Simulation summary

A neutral Ga vacancy in In2GaN3 (C2221) (24-atom cell) was studied in DFT-PBEsol (remark: doubtful: the moment doesn't fit the electron count, so bands are partly filled on this k-mesh), where its total spin magnetic moment of the cell equals 2.851 μB and its largest atomic spin magnetic moment equals 0.543 μB.
The neutral Cu_i defect in lithium borohydride phase III (48 atoms per supercell) was studied in DFT-PBEsol (remark: doubtful), where its total spin magnetic moment of the cell equals 0.185 μB and its largest atomic spin magnetic moment equals 0.005 μB.
Within TASK, the neutral V_Zn defect (site 3 of 3) in Mg3CdZn3O7 (Cm) (28 atoms per supercell) is found to have a total spin magnetic moment of the cell of 1.998 μB and a largest atomic spin magnetic moment of 0.445 μB.
Within DFT-PBEsol, the neutral V_Cl defect in CsSbCl6 (cesium hexachloroantimonate) (R-3) (32 atoms per supercell) is found to have a total spin magnetic moment of the cell of 1 μB and a largest atomic spin magnetic moment of 0.145 μB.
Within TM, the Sn_Nb defect (site 2 of 2) in MgGeNb2O8 (Cm) (1 out of 8) is found to have a total spin magnetic moment of the cell of 1.009 μB and a largest atomic spin magnetic moment of 0.666 μB.
Si substituting for N in La4NS3Cl3 (P63mc) (1 in 4) was studied in DFT-r2SCAN, where its total spin magnetic moment of the cell equals 1 μB and its largest atomic spin magnetic moment equals 0.383 μB.
The neutral H_i defect in K3BiAs6Se12 (P-3) (44 atoms per supercell) was studied in DFT-PBEsol (remark: doubtful: the moment doesn't fit the electron count, so bands are partly filled on this k-mesh), where its total spin magnetic moment of the cell equals 0.510 μB and its largest atomic spin magnetic moment equals 0.063 μB.
Within DFT-PBEsol, Rb9BaCu2Sb4 (P1) (large pair separation) (remark: doubtful: the moment doesn't fit the electron count, so bands are partly filled on this k-mesh) is found to have a total spin magnetic moment of the cell of 1.75 μB and a largest atomic spin magnetic moment of 0.103 μB.
Within DFT (LDA), the Mn_Cu defect (site 2 of 2) in Y2Cu2Te (P-6m2) (25% Mn doping) (remark: doubtful) is found to have a total spin magnetic moment of the cell of 2.461 μB.
Within DFT (LDA), the Pb_Sb defect (8-fold site) in YbMnSb2 (P4/nmm) (1 out of 16) (remark: doubtful) is found to have a total spin magnetic moment of the cell of 0.008 μB and a largest atomic spin magnetic moment of 2.930 μB.
The Zn_In defect in a sheet of In2Po5 (1 out of 10) was studied in DFT-PBEsol (remark: doubtful), where its total spin magnetic moment of the cell equals 0.346 μB and its largest atomic spin magnetic moment equals 0.037 μB.
Within DFT (LDA), the neutral V_W defect (site 3 of 4) in ordered WS0.5Se1.5 (Pmm2) (24 atoms per supercell) is found to have a total spin magnetic moment of the cell of 0.003 μB and a largest atomic spin magnetic moment of 0.000 μB.
Within PBEsol+SOC, the Mn_Ti defect in tetragonal STO (I4/mcm) (1 out of 8) is found to have a total spin magnetic moment of the cell of 3 μB, a largest atomic spin magnetic moment of 2.592 μB and a maximum on-site orbital magnetic moment (absolute value) of 0.023 μB.
Within DFT (LDA), the neutral V_Sn defect in Ca3SnF2 (Cmcm) (24 atoms per supercell) (remark: doubtful) is found to have a total spin magnetic moment of the cell of 0.138 μB and a largest atomic spin magnetic moment of 0.021 μB.
Within DFT-HSE06, N substituting for O (next to 1 Fe and 1 Mn) in Sr3MnFeO7 (I4mm) (1 in 28) (remark: doubtful) is found to have a total spin magnetic moment of the cell of 27 μB.
Within rVV10, the neutral V_Cl defect (site 2 of 2) in ordered MnClBr0.5I0.5 (Cm) (24 atoms per supercell) is found to have a total spin magnetic moment of the cell of 0.985 μB and a largest atomic spin magnetic moment of 4.472 μB.
The F_O defect (site 2 of 2) in NaFeO2 (sodium ferrite) (Pc) (1 out of 16) was studied in r2SCAN+rVV10, where its total spin magnetic moment of the cell equals 1 μB and its largest atomic spin magnetic moment equals 3.708 μB.
The Li_Sn defect in 2H-tin disulfide (16.7% Li doping) was studied in DFT-r2SCAN, where its total spin magnetic moment of the cell equals 3 μB and its largest atomic spin magnetic moment equals 0.307 μB.
Within vdW-DF-cx, the Au_Cr defect in C40 chromium disilicide (1 out of 9) is found to have a total spin magnetic moment of the cell of 1 μB and a largest atomic spin magnetic moment of 0.348 μB.
Within r2SCAN+rVV10, NaAl11N12 (P1) (close pair) is found to have a total spin magnetic moment of the cell of 4 μB and a largest atomic spin magnetic moment of 0.672 μB.
Within DFT-PBEsol, the Re_Cu defect in stannite CZTSe (1 out of 8) (remark: doubtful: the moment doesn't fit the electron count, so bands are partly filled on this k-mesh) is found to have a total spin magnetic moment of the cell of 0.718 μB and a largest atomic spin magnetic moment of 0.246 μB.
Within rVV10, the Cl_Te defect in CoTeBr (Cm) (1 out of 12) is found to have a total spin magnetic moment of the cell of 1 μB and a largest atomic spin magnetic moment of 0.600 μB.
Within DFT-PBEsol, the Pd_Ag defect in AuAgF6 (P312) (1 out of 6) (remark: doubtful: the moment doesn't fit the electron count, so bands are partly filled on this k-mesh) is found to have a total spin magnetic moment of the cell of 0.789 μB and a largest atomic spin magnetic moment of 0.175 μB.
The Bi_Te defect (site 2 of 3) in ordered CdSe0.25Te0.75 (Pc) (1 out of 12) was studied in MVS (remark: doubtful), where its total spin magnetic moment of the cell equals 0.991 μB and its largest atomic spin magnetic moment equals 0.401 μB.